DFT results

With MACE-MPA-0 (machine-learned potential), we obtain for calcium zinc oxide (Ca4ZnO5) in I4 (+1.5% (001) biaxial strain) a total energy per atom referenced to zero strain of 3.978 meV per atom and a mean biaxial stress (tension positive) of 3.050 GPa.
Calculations on PdCu8 intermetallic in I4/mmm (uniaxially strained by -1.2% along [001]) with PBEsol yield a total energy per atom referenced to zero strain of 0.361 meV per atom and a σ (uniaxial, tension positive) of -0.780 GPa.
Calculations on silver aluminum oxide (AgAlO2) in P63/mmc (+1.2% (11-20) biaxial strain) with PET-OMAD-S (machine-learned potential) yield a total energy per atom referenced to zero strain of 3.939 meV per atom and a mean biaxial stress (tension positive) of 4.695 GPa.
With MACE-MPA-0 (machine-learned potential), we obtain for titanium nickel silicide (TiNi2Si6) in Immm (+1% (010) biaxial strain) a total energy per atom referenced to zero strain of 1.084 meV per atom and a mean biaxial stress (tension positive) of 1.226 GPa.
Calculations on Ruddlesden–Popper Sr3Ti2O7 (ε_biax = +1.6% in the (001) plane, all other strains zero) with rigid-ion Morse (force field) yield a total energy per atom referenced to zero strain of 5.988 meV per atom and a mean biaxial stress (tension positive) of 4.348 GPa.
Calculations on Ga2NAs in P-4m2 (under +4.5% shear between [110] and [001]) with r2SCAN yield a total energy per atom referenced to zero strain of 7.795 meV per atom and a τ of 3.407 GPa.
With r2SCAN, we obtain for magnesium zirconium nitride (MgZrN2) in R-3m (+1% (0001) biaxial strain) a total energy per atom referenced to zero strain of 3.504 meV per atom and a mean biaxial stress (tension positive) of 5.065 GPa.
Calculations on calcium magnesium rhodium oxide (Ca2MgRhO6) in R-3 (-3.6% (0001) biaxial strain) with r2SCAN (remark: not the ground state; doubtful) yield a total energy per atom referenced to zero strain of 29.99 meV per atom.
With r2SCAN, we obtain for tetragonal YNbO4 in I41/a (+2.4% (001) biaxial strain) a total energy per atom referenced to zero strain of 14.24 meV per atom and a mean biaxial stress (tension positive) of 7.286 GPa.
Calculations on SnSi4C in P3m1 (-2% (0001) biaxial strain) with rev-vdW-DF2 (remark: doubtful) yield a total energy per atom referenced to zero strain of 6.817 meV per atom.
Calculations on sodium copper nitride (Na5CuN2) in I4/mmm (uniaxially strained by +0.5% along [001]) with MACE-MPA-0 (machine-learned potential) yield a total energy per atom referenced to zero strain of 0.157 meV per atom and a σ (uniaxial, tension positive) of 0.425 GPa.
Calculations on silver oxide (Ag2O3) in Fdd2 (-3% (100) biaxial strain) with r2SCAN yield a total energy per atom referenced to zero strain of 12.88 meV per atom and a mean biaxial stress (tension positive) of -5.681 GPa.
With SevenNet-0 (machine-learned potential), we obtain for CoNiW2P4 in P-3m1 (+4.5% shear strain between [0001] and [1-100]) a total energy per atom referenced to zero strain of 7.646 meV per atom and a τ of 4.093 GPa.
With optPBE-vdW, we obtain for ScAgSSe in Cm (-1% (010) biaxial strain) a total energy per atom referenced to zero strain of 1.540 meV per atom and a mean biaxial stress (tension positive) of -1.087 GPa.
Calculations on Al2Se2Te in I41md (uniaxially strained by -4.5% along [100]) with PET-OMAD-S (machine-learned potential) yield a total energy per atom referenced to zero strain of 9.204 meV per atom and a σ (uniaxial, tension positive) of -2.348 GPa.
With PET-OMat-S (machine-learned potential), we obtain for V5RhIn2 intermetallic in P-4m2 (under +4.5% shear between [100] and [001]) a total energy per atom referenced to zero strain of 3.033 meV per atom and a τ of 1.405 GPa.